Simulation summary

Task: estimate the r²SCAN result for the (100) surface of Ga4As3P (space group P-43m) (ending in half a plane of As over 2 Ga).
Answer: surface energy 1.1 J/m2

Task: estimate the r²SCAN result for Sc3Zr2Ni5Sn5 (1 0 0) (space group Imm2, #44) (spin-restricted).
Answer: surface energy 1.6 J/m2

Q: What does r²SCAN give for the (100) surface of TlIn18Sb5S36 (space group Pm) (remark: may be polar)?
A: The surface energy is 0.3 J/m2.

Q: What does r²SCAN give for Ir3Si4 (0 0 1) (space group Pnma, #62) (outermost layer Si, subsurface Ir (out of IrSi), half a layer of Ir, Si, Si, Si (out of IrSi), Ir and Si)?
A: The surface energy is 2.0 J/m2.

Q: What does r2SCAN+U+rVV10 give for the (1 1 0) facet of rubidium tetrachloromanganate(II) (space group I4/mmm, #139) (outermost layer half a layer of Cl, subsurface Rb2MnCl2)?
A: The surface energy is 0.3 J/m2.

Task: estimate the r2SCAN+rVV10 result for Q-phase sodium niobate (0 1 0).
Answer: surface energy 1.1 J/m2

Q: What does r²SCAN give for Ta24Os5Au3 (1 0 2) (space group P4/mmm, #123)?
A: The surface energy is 2.6 J/m2.

Q: What does r²SCAN give for Th2Fe2In (1 3 1) (space group Cmmm, #65)?
A: The surface energy is 1.3 J/m2.